Calculated properties

| crystal | symmetry | case | method | remark | surface energy γ [J m-2] | measured |
|---|---|---|---|---|---|---|
| Li3Be2(PO4)F4 | P-4 | (001) facet | DFT-r2SCAN | - | 0.33 | - |
| SrSnO3 | Cmcm | (110) facet, 12.2 Å film | r2SCAN+D3(BJ) | - | 1.44 | - |
| KGe3Te4 | Cmmm | (201) facet | r2SCAN+rVV10 | perhaps lowered by a distortion | 0.19 | - |
| Fe7(BP4O16)(PO4)4 | P1 | (001) facet | r2SCAN+U | - | 0.63 | - |
| PdTeI | P42/mmc | (001) facet, 8.4 Å film | DFT-r2SCAN | - | 0.19 | - |
| Cu3Si | P63/mmc | (0001) facet, 6.1 Å film | DFT (LDA) | doubtful: it includes the strain energy of another functional's geometry | 1.52 | - |
| TaWMoAl | Pmmm | (021) facet | DFT-r2SCAN | - | 3.02 | - |
| Li6LaAs3 | R-3m | (10-14) facet | DFT-r2SCAN | - | 0.61 | - |
| CaRhPtGa2 | P4/nmm | (100) surface, 8.5 Å film | vdW-DF-cx | doubtful: it includes the strain energy of another functional's geometry | 1.44 | - |
| Ag2ClF2 | Fddd | (001) facet, 9.5 Å film | DFT-r2SCAN | - | 0.26 | - |
| Sc3CuAl3Si2 | P-62m | (10-10) facet | DFT-r2SCAN | - | 1.38 | - |
| TaC | R-3m | (01-18) surface | DFT-r2SCAN | - | 2.58 | TaC (phase not stated): mean surface energy 1.29 J/m² (1373 K) |
| PaZr2 | Cmcm | (150) facet | r2SCAN+rVV10 | - | 2.03 | - |
| NaLaThRuAsO2Te | P4/nmm | (001) facet | DFT-r2SCAN | - | 0.17 | - |
| Ba8AgBi5 | I-4 | (100) facet, terminated by half a plane of AgBi over 2 Ba | r2SCAN+rVV10 | - | 0.61 | - |
| Cs2HgAsI6 | Fm-3m | (100) facet | r2SCAN+rVV10 | - | 0.22 | - |
| Ag6HgIn | Amm2 | (001) facet | DFT-r2SCAN | - | 0.72 | - |
| Ti2Fe3Al | P63/mmc | (10-13) surface | DFT-r2SCAN | - | 2.47 | - |
| Y2Ti3Si4 | P21/c | (001) facet, terminated by half a plane of Ti over Y | DFT-r2SCAN | - | 1.77 | - |
| Hg2SnSiP4 | I-4 | (103) facet | DFT-r2SCAN | - | 0.67 | - |
| SrGeO3 | Pm-3m | (211) surface | DFT-r2SCAN | - | 1.00 | - |
| BeV2O6 | P3212 | (10-11) facet | DFT-r2SCAN | perhaps lowered by a distortion | 0.70 | - |
| ScZr3Sb2 | P4mm | (110) facet | DFT-r2SCAN | - | 1.39 | - |
| As2Se3 | P21/m | (10-1) facet | r2SCAN+D4 | - | 0.19 | - |
| VTc2Si | P4/mmm | (110) surface | DFT-PBEsol | - | 2.59 | - |
| V5O6 | P-1 | (11-4) facet | DFT-r2SCAN | - | 1.33 | - |
| Ta2N | P42/mnm | (111) facet | DFT-r2SCAN | - | 2.16 | - |
| Pd3Se4 | C2/m | (001) facet, 11.1 Å film | DFT-r2SCAN | - | 0.95 | - |
| ScPtAl | Pnma | (001) surface, ending in Sc over Pt | DFT-r2SCAN | - | 1.72 | - |
| GaAl2P2Sb | Cm | (010) surface, 4.0 Å film | MACE-MPA-0 (machine-learned potential) | - | 0.55 | - |
| WFe2Zn | Fm-3m | (110) surface | DFT-r2SCAN | - | 2.38 | - |
| Hg8Cd7PtO16 | P21/c | (010) facet | DFT-r2SCAN | - | 0.54 | - |